DFT results

1. Cu2GeTe3 (space group Imm2): r2SCAN, from the Fermi surface mean plasma frequency 1.46 eV
2. CaAl2Se4 (space group Cccm): MACE-MPA-0 (machine-learned potential) lowest optical phonon at the zone centre (negative if imaginary) 30.19 cm⁻¹
3. Y₂ScIr₂ (space group #127): r2SCAN volume 22 Å³/atom
4. C7H5N3O6 (space group P-1): r2SCAN+rVV10 electron mass (at 20° from c) 2.5 m_e, electron mass (at 9° from [1−10]) 3.6 m_e, electron mass (at 13° from [11−1]) 19 m_e
5. MgB9N (space group R-3m): r2SCAN with spin–orbit coupling undoped Seebeck coefficient (900 K) -299 μV/K
6. Ti₃Pt₄Sb₄ (space group #121), at 300 K: r2SCAN lattice thermal conductivity within one 100 nm grain (a) 5.8 W/(m K), lattice thermal conductivity within one 100 nm grain (b) 5.8 W/(m K), lattice thermal conductivity within one 100 nm grain (c) 5.0 W/(m K)
7. Ti3CoAu (space group Cmcm): r2SCAN states at the Fermi level 0.70 per eV per atom
8. CoAsO2Cl (space group P21/m): HSE06 sizes of the largest moments within atomic spheres (Co) 2.64 μB